Calculated properties

DFT (PBEsol) gives TaNi6Sn (P4/mmm, tetragonal) a cell volume V (Z = 1) of 97.37 Å³ and a volume per atom of 12.17 Å³. r2SCAN meta-GGA predicts that Ba4SeS7 (P1, triclinic) has a unit cell volume of 363.6 Å³ and a number of formula units Z of 1. DFT (PBEsol) predicts that B2AsSb (R3m) has a cell volume V (hexagonal axes) of 189.5 Å³ and a number of atoms in the cell of 12. DFT (PBEsol) gives Sc2TiNbGe2 (P-4m2, tetragonal) a unit-cell volume of 109.2 Å³, a number of formula units Z of 1 and a volume per atom of 18.19 Å³. r2SCAN meta-GGA gives spinel CdIn2O4 (Fd-3m, cubic) a volume of the conventional unit cell (Z = 8) of 779.0 Å³. r2SCAN meta-GGA gives YSc2InAs (P4/mmm, tetragonal) a cell volume V of 134.3 Å³ and a number of formula units Z of 1. r2SCAN meta-GGA gives CoPd (Pnma) a conventional cell volume (Z = 4) of 104.9 Å³. r2SCAN meta-GGA gives BaSrAg (Pbca) a conventional cell volume (24 atoms) of 1027 Å³. DFT (PBE) predicts that Zr2GeSi3 (C2/m) has a unit cell volume of 412.6 Å³ and a number of formula units Z of 4. DFT (PBEsol) predicts that RbSnP (P3m1, trigonal) has a cell volume of 92.01 Å³, a number of formula units Z of 1 and a volume per atom of 30.67 Å³. SevenNet-0 (machine-learned potential) predicts that NiPtCo6 (P4/nmm, tetragonal) has a volume of the conventional unit cell (Z = 2) of 183.4 Å³. r2SCAN meta-GGA predicts that Cd5HgSTe5 (P3m1, trigonal) has a cell volume of 402.9 Å³ and a number of formula units Z of 1. SevenNet-0 (machine-learned potential) predicts that Ni3In2Se2 (R-3m) has a unit cell volume (hexagonal axes) of 370.8 Å³ and a number of formula units Z of 3. r2SCAN meta-GGA gives InF2 (C2/c, monoclinic) a unit cell volume (Z = 8) of 395.8 Å³ and a volume per atom of 16.49 Å³. PBE+D3(BJ) gives InAsAl2P4 (P3m1, trigonal) a volume of the conventional unit cell (Z = 1) of 175.4 Å³. PET-OMAD-S (machine-learned potential) predicts that Cu2Sb (P4/nmm) has a unit cell volume of 94.60 Å³ and a number of atoms in the cell of 6.